Simulation summary

[r²SCAN0] orthorhombic YFeO₃ (No. 62) (remark: in its own antiferromagnetic order): total magnetic moment = 0.00 μB per formula unit
[TM] MnN (No. 139): total spin moment per formula unit = 0.00 μB
[r²SCAN+U] cubic Cr₃B₇O₁₃Br boracite: total spin moment = 0.00 μB per formula unit
[PBEsol] Co2RuNi2Al5 (P4mm): net moment = 0.22 μB/formula unit
[r2SCAN] Bi₅Al₂O₁₂ (No. 12) (remark: the magnetic order is undecided): net moment per formula unit = 0.99 μB
[PBEsol+SOC] Co₃Al₂Ge (No. 65) (remark: another spin order may be lower): total spin moment = 1.32 μB per formula unit
[r2SCAN] BaCu4S3 (P4/mmm): total magnetic moment = 0.00 μB per formula unit
[r²SCAN+rVV10] CsZnSb2 (P4/nmm): total magnetic moment = 0.00 μB per formula unit
[r2SCAN] Ba₂Nb₂O₇ (No. 2): magnetic moment = 0.00 μB/formula unit
[RPBE] D03 Fe₃Ga: magnetic moment per formula unit = 6.6 μB
[PBE] FeBi2SnO6 (R3) (remark: another spin order may be lower): M_tot per f.u. = 4.0 μB
[rev-vdW-DF2] MgCr₂O₄ (No. 63) (remark: in its own antiferromagnetic order): total magnetic moment = 0.00 μB/formula unit
[HSE06+D3] InCl (Cmcm): net magnetic moment = 0.00 μB/formula unit
[r2SCAN] TlPd₂S₃ (No. 25): magnetic moment = 0.00 μB/formula unit
[PBEsol] Ti₃RePt (No. 107): total magnetic moment = 0.00 μB per formula unit
[PBEsol+SOC] SrFeSn₂Ge (No. 107) (remark: another spin order may be lower): magnetic moment per formula unit = 1.28 μB
[r2SCAN] AlB2-type MnB₂ (No. 191): total magnetic moment per formula unit = 0.00 μB
[r2SCAN] Nb₂InB₂ (No. 127): net magnetic moment = 0.00 μB/formula unit
[r2SCAN] Ag₅SF₄ (No. 87): net moment = 0.00 μB/formula unit
[r2SCAN] TiNbCo₂ (No. 225): total spin moment per formula unit = 2.95 μB
[r2SCAN] SrAl2Si2O8 (P-4): net magnetic moment = 0.00 μB/formula unit
[r2SCAN] Ti₅Sb₃ (No. 193): total spin moment = 1.70 μB per formula unit
[PBEsol] SrAgVTe₃ (No. 11): magnetic moment = 2.03 μB/formula unit
[r2SCAN] NbP₅O₁₅ (No. 5): magnetic moment = 0.00 μB/formula unit